DFT results

At the optB88-vdW level, Sc4Sb3Se (Pm-3m, no. 221) shows a unit cell volume (Z = 1) of 194.7 Å³. According to DFT (r2SCAN), Hf3NbO8 (Cmmm) has a cell volume of 256.0 Å³ and a number of atoms in the cell of 24. According to r2SCAN+rVV10, Ga2O2(SeO3) (P-1, no. 2) has a cell volume V (32 atoms) of 381.8 Å³. At the DFT (r2SCAN) level, GdPdAs (Pnma, no. 62) shows a volume of the unit cell (Z = 4) of 235.8 Å³ and a volume per atom of 19.65 Å³. According to DFT (LDA), LiBiO3 (R-3) has a cell volume (hexagonal axes) of 361.8 Å³ and a number of atoms in the cell of 30. According to DFT (LDA), SnGeS3Se (P1, no. 1) has a unit cell volume of 146.5 Å³ and a number of formula units Z of 1. According to DFT (r2SCAN), Ga (gallium) (C2/c, no. 15) has a cell volume of 72.56 Å³ and a number of atoms in the cell of 4. According to TPSS, ZrTiGe (P-62m, no. 189) has a conventional cell volume (Z = 3) of 159.9 Å³ and a volume per atom of 17.77 Å³. At the DFT (r2SCAN) level, Ti2MoPt (P4/mmm, no. 123) shows a unit cell volume (4 atoms) of 62.36 Å³. According to LAK, CuBiF4 (R-3m, no. 166) has a conventional cell volume (hexagonal axes) of 259.6 Å³ and a number of atoms in the cell of 18. At the DFT (r2SCAN) level, HgWS2 (P-6m2, no. 187) shows a cell volume (Z = 1) of 85.16 Å³. At the DFT (PBEsol) level, RhAl4 (I4/m, no. 87) shows a unit cell volume (10 atoms) of 145.9 Å³. According to DFT (PBEsol), Ba2OsAlO6 (Fm-3m, no. 225) (remark: not the ground state) has a volume of the unit cell (40 atoms) of 486.6 Å³ and a volume per atom of 12.17 Å³. According to PET-MAD-S 1.6 (machine-learned potential), Zr3RhZn3Ge2 (P-62m, no. 189) has a unit-cell volume (9 atoms) of 152.6 Å³. According to DFT (r2SCAN), AlGeO3 (R-3, no. 148) has a volume of the unit cell (hexagonal axes) of 276.3 Å³ and a number of formula units Z of 6. At the DFT (r2SCAN) level, ThPoO (P4/nmm, no. 129) shows a unit cell volume of 156.5 Å³ and a number of atoms in the cell of 6. According to r2SCAN+rVV10, CsSrPSe2S2 (Pnma, no. 62) has a cell volume of 834.4 Å³ and a number of atoms in the cell of 28. At the RPBE level, sulvanite copper niobium selenide shows a unit cell volume of 198.3 Å³ and a number of atoms in the cell of 8. At the DFT (r2SCAN) level, Al3BiTe2 (I4/mmm, no. 139) shows a volume of the conventional unit cell of 302.8 Å³ and a number of formula units Z of 2. At the DFT (PBEsol) level, rock-salt NbC (Fm-3m) shows a volume of the unit cell of 88.00 Å³ and a number of formula units Z of 4. According to DFT (r2SCAN), CaSn3 (R-3m, no. 166) has a unit cell volume (hexagonal axes, 24 atoms) of 762.2 Å³. According to PET-MAD-S 1.6 (machine-learned potential), PbBi (R-3m, no. 166) has a unit cell volume (hexagonal axes) of 190.7 Å³, a number of atoms in the cell of 6 and a volume per atom of 31.78 Å³. According to MACE-MPA-0 (machine-learned potential), Na2BaSiSe4 (I-42m) has a unit-cell volume (16 atoms) of 460.1 Å³ and a volume per atom of 28.75 Å³. According to PET-OMat-S+D3(BJ) (machine-learned potential), In2AlGa2P4As (Cm, no. 8) has a volume of the unit cell of 453.4 Å³ and a number of formula units Z of 2. According to MACE-MPA-0 (machine-learned potential), W3B4 (Immm) has a unit cell volume (14 atoms) of 135.7 Å³ and a volume per atom of 9.690 Å³. At the r2SCAN+rVV10 level, YZn3P3 (P6_3/mmc, no. 194) shows a unit-cell volume (14 atoms) of 267.6 Å³. According to rVV10, CH4N2Se (P-42_1m, no. 113) has a cell volume V of 218.2 Å³, a number of atoms in the cell of 16 and a volume per atom of 13.64 Å³. According to r2SCAN+rVV10, NaHoF4 (sodium holmium fluoride) (P4/mmm, no. 123) has a unit cell volume (6 atoms) of 75.66 Å³. At the PET-OMat-S (machine-learned potential) level, Cd6Te5Se (Cm) shows a unit cell volume (Z = 2) of 845.2 Å³. At the optPBE-vdW level, Ag2HgSiSe4 (I-42m, no. 121) shows a unit cell volume (Z = 2) of 434.1 Å³ and a volume per atom of 27.13 Å³. According to DFT (PBE), LuY2Ni2 (Pnnm, no. 58) has a volume of the unit cell (20 atoms) of 440.6 Å³. According to DFT (r2SCAN), Ba2MgS2Br2 (I4/mmm, no. 139) has a conventional cell volume of 411.0 Å³, a number of formula units Z of 2 and a volume per atom of 29.35 Å³.